{"compound": "niggliite (PtSn)", "method": "LAK", "density of states within about 0.2 eV of the Fermi energy [states/eV per atom]": 0.356, "avg. Fermi velocity vF [10⁵ m/s]": 10.07}
{"compound": "NbGe3", "space_group": "I4/mmm", "system": "on the lattice of NbGa3", "method": "PBEsol", "density of states within about 0.2 eV of the Fermi energy [states/eV per atom]": 0.685, "avg. Fermi velocity vF [10⁵ m/s]": 5.161, "direction-averaged ωp [eV]": 6.513, "Drude ħω_p (ab-plane component) [eV]": 6.530, "Drude plasma frequency for light polarized along c [eV]": 6.480, "direction-averaged ρλ [10⁻¹⁶ Ω m²]": 7.414}
{"compound": "TiTaWC3", "space_group": "I4mm, No. 107", "method": "PBEsol", "density of states within about 0.2 eV of the Fermi energy [states/eV per atom]": 0.305, "G_Hill [GPa]": 218.1, "E_VRH [GPa]": 536.7, "elastic stiffness constant C11 [GPa]": 628.2, "elastic stiffness constant C12 [GPa]": 267.8, "elastic stiffness constant C13 [GPa]": 122.7}
{"compound": "α-Sn", "space_group": "Fd-3m", "method": "PBEsol", "density of states within about 0.2 eV of the Fermi energy [states/eV per atom]": 0.072}
{"compound": "alpha′-Ag3In", "method": "WC", "density of states within about 0.2 eV of the Fermi energy [states/eV per atom]": 0.291, "avg. Fermi velocity vF [10⁵ m/s]": 12.45}
{"compound": "hcp yttrium", "space_group": "P63/mmc, No. 194", "method": "r²SCAN", "density of states within about 0.2 eV of the Fermi energy [states/eV per atom]": 1.811, "avg. Fermi velocity vF [10⁵ m/s]": 2.827}
{"compound": "PbZrNSb", "space_group": "P3m1", "method": "LAK", "density of states within about 0.2 eV of the Fermi energy [states/eV per atom]": 0.402, "avg. Fermi velocity vF [10⁵ m/s]": 8.557}
{"compound": "NbRe", "space_group": "Cmme, No. 67", "method": "PBEsol", "density of states within about 0.2 eV of the Fermi energy [states/eV per atom]": 0.806, "avg. Fermi velocity vF [10⁵ m/s]": 5.182, "direction-averaged ωp [eV]": 6.829, "direction-averaged ρλ [10⁻¹⁶ Ω m²]": 6.802}